First-principles data

r²SCAN+rVV10 run on BaPtBr₆ (space group #216) finished: V/N = 32 Å3/atom
r²SCAN+U run on Cs3NiO2(O2)2 (space group C2/c) finished: calculated minimum vertical gap between the valence and conduction bands = 0.83 eV
r²SCAN+rVV10 run on Bi2O2BrCl3 (space group Cm) finished: calculated band gap = 2.3 eV
r2SCAN run on YNi₂ (space group #191) finished: calculated band gap = 0.0 eV
r²SCAN+rVV10 run on ordered CdS₀.₅Te₀.₅ (space group #115) finished: hole effective mass (harmonic mean over directions) = 0.240 m_e
PBEsol run on gallium phosphide (space group #12), neutral V_P, -1% biaxial strain in the (11-20) plane, 36-atom supercell finished: calculated maximum gap around the Fermi energy = 0.462 eV, calculated energy separation between the highest filled and lowest empty states = 0.000 eV; vs measured: GaP (phase not stated): band gap = 2.26 eV (indirect, p-type)
r2SCAN run on Cd₃Be₃S₅Se (space group #156) finished: calculated minimum vertical band gap = 2.134 eV
GLLB-SC run on ordered Hf₀.₅Ti₀.₅O₂ (space group #141) finished: calculated band gap = 6.1 eV; vs measured: Hf0.5Ti0.5O2 (orthorhombic, Pbcn): optical gap = 3.42 eV (film, as deposited, indirect allowed transition, XPS Hf:Ti 0.48:0.52, optical absorption)
r2SCAN run on Mn₆FeCuGe (space group #31) finished: V/N = 14 Å3/atom
PBEsol run on ordered Ga₀.₅Al₀.₅N (space group #160) finished: V/N = 11 Å3/atom
r2SCAN run on CaIrSi₂ (space group #63) finished: calculated density = 6.55 g/cm3, formation energy with respect to competing phases = 19 meV per atom, cohesive energy = 5.44 eV per atom, D(EF) = 0.39 per eV per atom
PBE run on NiAgRu2 (space group P4/mmm) finished: near-Fermi-level density of states (DOS, window half-width ≈ 0.2 eV) = 1.286 states/eV per atom, average band velocity magnitude at EF = 3.184 10⁵ m/s
r2SCAN run on gamma-manganese dioxide (space group #12) finished: spin-induced phonon frequency shift at the Gamma point = 52 cm⁻¹, min ω_opt(Γ) over both magnetic orders = 105 cm⁻¹
LDA run on MgNiAs (space group #216) finished: lowest zone-centre optic mode frequency (negative when imaginary) = 183.1 cm⁻¹
r²SCANh run on KNaTa₂O₆ (space group #225) finished: V/N = 12 Å3/atom
PET-OMAD-S (machine-learned potential) run on B₂AlP₂Sb (space group #119) finished: enthalpy of formation = 0.0 eV per atom
r2SCAN run on Sr₃MgHfO₆ (space group #167) finished: calculated minimum vertical gap between the valence and conduction bands = 4.75 eV
r2SCAN run on Co₂MnSn (space group #225) finished: calculated density = 9.19 g/cm3, cohesive energy = 4.12 eV per atom, D(EF) = 0.38 per eV per atom
r2SCAN run on Rb5Na7Lu4F24 (space group P1) finished: optical permittivity ε_opt = 2.02, lowest zone-center optical phonon frequency = 31 cm⁻¹, wavenumber of the highest vibrational mode at the Brillouin zone center with TO–LO splitting = 524 cm⁻¹
r²SCAN+rVV10 run on CdTl3Bi (space group I4mm) finished: enthalpy of formation = 0.0 eV per atom
HSE06 run on CaCN2 (space group R-3m) finished: calculated band gap = 4.8 eV
r²SCAN+rVV10 run on titanium trichloride (space group #2) finished: largest atom-resolved magnetic moment = 0.76 μB, magnetization = 0.06 T, E(lowest non-FM order) − E(FM) = 2 meV per magnetic atom
PBEsol run on gamma-titanium aluminide, pressure: 6 GPa finished: near-Fermi-level density of states (DOS, window half-width ≈ 0.2 eV) = 0.879 states/eV per atom, average band velocity magnitude at EF = 3.772 10⁵ m/s, free-carrier plasma energy averaged over all directions = 5.095 eV, basal-plane Drude plasma energy ħω_p = 5.261 eV, free-carrier plasma energy in the c direction = 4.744 eV, direction-averaged ρλ = 8.300 10⁻¹⁶ Ω m²
PBEsol run on cuprite (cuprous oxide) finished: lowest zone-centre optic mode frequency (negative when imaginary) = 64.57 cm⁻¹